| compound | symmetry | functional | remark | magnetic moment per formula unit [μB] |
|---|---|---|---|---|
| L12 Pt3Zr | Pm-3m | r2SCAN+rVV10 | - | 0.00 |
| SrSbO2Cl | Cmcm | rev-vdW-DF2 | - | 0.00 |
| Mn4Co3Ni | P4/mmm | HSE | - | 19.84 |
| RaBeSe2 | C2/c | r2SCAN+rVV10 | - | 0.00 |
| MoPt2-type Pt2V | - | GGA-PBEsol | - | 0.00 |
| thallium nitrite | Amm2 | r2SCAN+rVV10 | - | 0.00 |
| MnP-type rhodium germanide | - | GGA-PBEsol | - | 0.00 |
| Bi8Ni8Cs | P422 | r2SCAN+rVV10 | the magnetic order is undecided | 0.00 |
| Fe2SeTe | P4mm | DFT-LDA | other calculations of this phase find no net moment | 4.29 |
| SnCu3Tl2O6 | P-3m1 | r2SCAN+U+rVV10 | - | 0.00 |
| 1T'-tantalum ditelluride | - | r2SCAN+rVV10 | - | 0.00 |
| TaMnLaSrO6 | Pc | r2SCAN+U | - | 0.00 |